Computed values

| Formula | Space group | Theory | Result |
|---|---|---|---|
| SbBTe | R-3m | r²SCAN+rVV10 | unit cell volume (hexagonal axes) 381.7 Å³; number of formula units Z 6 |
| ordered Mg0.75Cd0.25O | P3m1 | DFT-PBEsol | unit cell volume (8 atoms) 103.5 Å³ |